Calculated properties

Calculations on monoclinic SrPSe3 (P21/c) with PET-MAD-S 1.6 (machine-learned potential) yield a unit cell volume of 546.8 Å³ and a number of formula units Z of 4.
Calculations on monoclinic InYB2N4 (Cm) with r2SCAN meta-GGA yield a unit cell volume of 198.6 Å³ and a number of atoms in the cell of 16.
Calculations on perovskite-type Rh3LuB with PET-OMat-S (machine-learned potential) yield a conventional cell volume of 72.11 Å³ and a number of formula units Z of 1.
With r2SCAN meta-GGA, we obtain for TaFeNi14 (P4/mmm) a cell volume of 176.3 Å³ and a number of atoms in the cell of 16.
With r2SCAN meta-GGA, we obtain for CuSb2Te2I (P-3m1) a cell volume V (12 atoms) of 376.7 Å³.
With HSE06 hybrid DFT, we obtain for monoclinic CdZn3STe3 (Cm) a unit-cell volume (16 atoms) of 446.5 Å³.
Calculations on orthorhombic Y2Zn2O5 (yttrium zinc oxide) (Pna21) with r2SCAN meta-GGA yield a cell volume V (36 atoms) of 475.6 Å³.
With optB86b-vdW, we obtain for chalcopyrite cadmium germanium diarsenide (I-42d) a cell volume (Z = 4) of 408.6 Å³ and a volume per atom of 25.54 Å³.